r2SCAN predicts that Li3Hg [I4132] has a mass per unit volume of 4.89 g/cc, an energy above the convex hull of competing phases of 75 meV per atom, a cohesive energy of 1.51 eV per atom and a total DOS at the Fermi energy of 0.31 per eV per atom.
PBE predicts that orthorhombic CeB$_{2}$C$_{2}$ [Pbam] has a mass per unit volume of 5.54 g/cc, an energy above the convex hull of competing phases of 61 meV per atom, a cohesive energy of 6.88 eV per atom and a total DOS at the Fermi energy of 0.54 per eV per atom.
PBE gives NdIrCuGe2 [P4/nmm] a mass per unit volume of 9.74 g/cc, an energy above the convex hull of competing phases of 17 meV per atom and a total DOS at the Fermi energy of 0.47 per eV per atom.
PBE gives Sr3SeCl4 [R-3m] a mass per unit volume of 3.37 g/cc, an energy above the convex hull of competing phases of 26 meV per atom and a cohesive energy of 4.04 eV per atom.
r2SCAN gives orthorhombic SrRh$_{5}$Si$_{3}$ [Cmcm] a mass per unit volume of 7.64 g/cc, a cohesive energy of 5.50 eV per atom and a total DOS at the Fermi energy of 0.71 per eV per atom.
r2SCAN+U+rVV10 predicts that Cs2Mn3Cl8 [C2/m] has a mass per unit volume of 3.03 g/cc and an energy above the convex hull of competing phases of 65 meV per atom.
r2SCAN gives rhombohedral Cd$_{2}$HfTiO$_{6}$ [R3] a mass per unit volume of 7.59 g/cc, an energy above the convex hull of competing phases of 37 meV per atom and a cohesive energy of 5.65 eV per atom.
PBE predicts that rhombohedral PbHfO$_{3}$ [R$\bar{3}$] has a mass per unit volume of 7.54 g/cc, an energy above the convex hull of competing phases of 23 meV per atom and a cohesive energy of 6.24 eV per atom.
r2SCAN predicts that orthorhombic Sr$_{3}$P$_{4}$ [Fdd2] has a mass per unit volume of 3.51 g/cc, an energy above the convex hull of competing phases of -16 meV per atom and a cohesive energy of 3.85 eV per atom.
PBE gives orthorhombic LaCrS$_{3}$ [Pnma] a mass per unit volume of 4.84 g/cc, an energy above the convex hull of competing phases of -7 meV per atom and a cohesive energy of 4.98 eV per atom. Experiment gives LaCrS3 (triclinic) a density of 4.24 g/cm³ (single crystal, X-ray density).
r2SCAN+rVV10 gives orthorhombic BaPdO$_{2}$ [Cmcm] a mass per unit volume of 6.62 g/cc, an energy above the convex hull of competing phases of 34 meV per atom and a cohesive energy of 4.92 eV per atom.
optB86b-vdW gives tetragonal Pt$_{2}$SeI$_{2}$ [I$\bar{4}$m2] a mass per unit volume of 8.53 g/cc.